We ran PET-OMat-S (machine-learned potential) on Ni<sub>2</sub>FeGaN in P4/mmm and found that its unit-cell volume is 54.17 Å³, its number of atoms in the cell is 5 and its volume per atom is 10.83 Å³. When BaMgAsBr in P4/nmm is calculated with HSE06 hybrid DFT, the unit cell volume is 235.6 Å³, the number of formula units Z is 2 and the volume per atom is 29.45 Å³. We ran r²SCAN+rVV10 on ordered Sn<sub>0.5</sub>Ge<sub>0.5</sub>Te in Pm and found that its cell volume V (4 atoms) is 120.9 Å³. We ran PET-MAD-S 1.6 (machine-learned potential) on rock-salt strontium oxide and found that its unit cell volume (Z = 4) is 137.8 Å³. When LiPb<sub>2</sub>PdO<sub>6</sub> in P2<sub>1</sub>/c is calculated with r2SCAN meta-GGA, the volume of the unit cell is 237.2 Å³ and the number of formula units Z is 2. When Sc2InSe in R3m is calculated with DFT (PBEsol), the unit-cell volume (hexagonal axes, 12 atoms) is 261.7 Å³. When anatase titanium dioxide is calculated with PBE0, the conventional cell volume (Z = 4) is 135.5 Å³ and the volume per atom is 11.29 Å³. We ran HSE06 hybrid DFT on actinium oxide in P-3m1 and found that its unit-cell volume (5 atoms) is 90.97 Å³. When MgZrIrCo in F-43m is calculated with r2SCAN meta-GGA, the volume of the conventional unit cell (Z = 4) is 247.4 Å³ and the volume per atom is 15.46 Å³. When YGa<sub>3</sub>Al<sub>2</sub>N<sub>6</sub> in Cm is calculated with DFT (PBE), the cell volume (Z = 2) is 296.1 Å³. When GeSb2S4 in I-4m2 is calculated with MACE-MPA-0 (machine-learned potential), the unit cell volume (Z = 2) is 328.1 Å³ and the volume per atom is 23.43 Å³. When L10 VRh is calculated with r2SCAN meta-GGA, the cell volume V (2 atoms) is 26.89 Å³. When ordered Mg<sub>0.5</sub>Cd<sub>0.5</sub>GeP<sub>2</sub> in I-4 is calculated with r²SCAN+rVV10, the unit cell volume (16 atoms) is 352.2 Å³. When Y<sub>2</sub>La<sub>2</sub>ON<sub>3</sub> in Pm is calculated with DFT (PBEsol), the cell volume V is 126.1 Å³ and the number of formula units Z is 1. We ran r²SCAN+D3(BJ) on C10H6F6N2O2 in P-1 and found that its cell volume is 255.4 Å³, its number of atoms in the cell is 26 and its volume per atom is 9.823 Å³. We ran r2SCAN meta-GGA on CaMgSi<sub>4</sub> in Immm and found that its cell volume (Z = 2) is 232.7 Å³. We ran r2SCAN meta-GGA on ThSeS in Pnma and found that its cell volume V (Z = 4) is 286.9 Å³ and its volume per atom is 23.91 Å³. We ran r2SCAN meta-GGA on MnRhNiGa in F-43m and found that its unit-cell volume (16 atoms) is 207.7 Å³. When ScTaO<sub>3</sub>F<sub>2</sub> in Cc is calculated with r2SCAN meta-GGA, the volume of the conventional unit cell is 346.1 Å³ and the number of formula units Z is 4. We ran DFT (PBEsol) on CaMnAsH in P4/nmm and found that its unit cell volume is 116.9 Å³ and its number of formula units Z is 2. We ran r²SCAN+rVV10 on RbK2Cu3Sb2 in R-3m, #166 and found that its unit cell volume (hexagonal axes) is 673.2 Å³, its number of formula units Z is 3 and its volume per atom is 28.05 Å³. We ran r²SCAN+SOC on HfTiSi in P-62m and found that its unit-cell volume is 153.8 Å³ and its number of formula units Z is 3. When silver aluminum selenide in P6<sub>3</sub>/mmc is calculated with r²SCAN+D3(BJ)-ATM, the volume of the conventional unit cell (8 atoms) is 182.8 Å³. When TaZnCd2In3 in C2/m, #12 is calculated with r2SCAN meta-GGA, the unit-cell volume (14 atoms) is 304.0 Å³.